- MgMoF6 in R-3: r2SCAN+U unit cell volume (hexagonal axes) 319.0 Å³, number of atoms in the cell 24
- BaSrAuSb in F-43m, No. 216: DFT (PBE) unit cell volume 533.8 Å³, number of formula units Z 4
- Na5(CN2)2(N3) in I4/mmm, No. 139: r2SCAN+rVV10 volume of the conventional unit cell 360.4 Å³, number of atoms in the cell 28
- Ti2CoNiSi2 in R3m: SevenNet-0 (machine-learned potential) (remark: doubtful: it relaxed to a cell whose proportions differ from the given one's by over 8%) conventional cell volume (hexagonal axes, Z = 3) 263.4 Å³
- MnNiAl2 in Cmmm, No. 65: MACE-MPA-0 (machine-learned potential) volume of the conventional unit cell (Z = 2) 101.2 Å³, volume per atom 12.65 Å³
- HfZn2Ga2 in Cmcm: PET-OMat-S (machine-learned potential) volume of the conventional unit cell 331.5 Å³, number of formula units Z 4, volume per atom 16.58 Å³
- Sr3ZnNb2O9 in P-3m1: r2SCAN meta-GGA unit cell volume (Z = 1) 194.2 Å³
- CdHgGeSiP4 in I-4: BEEF-vdW unit cell volume 362.6 Å³, number of formula units Z 2, volume per atom 22.66 Å³
- LaAgO2 in P63/mmc: DFT (PBEsol) volume of the conventional unit cell 151.5 Å³, number of atoms in the cell 8
- Ge4Si in C2/m: DFT (PBE) unit cell volume 463.2 Å³, number of formula units Z 4, volume per atom 23.16 Å³
- CaSiF6 in Fm-3m: r2SCAN+rVV10+SOC cell volume 482.3 Å³, number of atoms in the cell 32
- Al2SiSe in I-42d, No. 122: DFT (PBEsol) unit cell volume 373.2 Å³, number of atoms in the cell 16